Calculated properties

Crystal & Space group & Case & Theory & Energy relative to the unstrained cell [meV/atom] & Uniaxial stress, positive in tension [GPa] \\
\hline
ordered Mg$_{0.5}$Zn$_{0.5}$O & R$\bar{3}$m & uniaxial strain ∥ [1$\bar{1}$00]: +0.8% & PET-OMAD-S (machine-learned potential) & 0.479 & 1.959 \\